Computed values

Task: estimate the r2SCAN meta-GGA result for dilute-limit P incorporation in C1 Ti1 V2 (space group Cmcm, #63).
Answer: ΔH_sol(P on C site) -2.76 eV, enthalpy of solution of P substituting for C at the solubility limit 0.42 eV and change in supercell volume on replacing one carbon atom with phosphorus 8.8 Å3

Q: What does r2SCAN meta-GGA give for Fe1 Pd6 Pt3 (space group P2_1/m, #11)?
A: The mean Bader atomic volume of iron is 10.4 Å3, the mean Bader atomic volume of palladium is 14.7 Å3 and the mean Bader atomic volume of platinum is 16.6 Å3.

Task: estimate the r2SCAN meta-GGA result for Cu4 F12 Li3 (space group Im-3, #204).
Answer: principal EFG component V_zz at the Li site 0.29 ×10²¹ V/m², lithium electric field gradient (EFG) asymmetry parameter 0.03, modulus of the lithium nuclear quadrupole coupling e²Qq/h 0.279 MHz, Li NQR frequency ν_NQR (highest line) 0.140 MHz, principal EFG component V_zz at the Cu site -0.60 ×10²¹ V/m² and copper electric field gradient (EFG) asymmetry parameter 0.00

Task: estimate the r2SCAN+U result for F2 Mn3 O4 Si1 (space group Pnma, #62) (300 K).
Answer: percentage ratio of third-order to harmonic forces under classical thermal sampling 16, 4ph percentage of the scattering rate of heat-carrying modes 8 and percent of lattice heat conduction due to interband phonon tunneling 17